DFT results

| Compound | Symmetry | Functional | Theoretical smallest direct gap [eV] |
|---|---|---|---|
| monoclinic YSc₂InN₄ | #10 | DFT-PBEsol | 0.741 |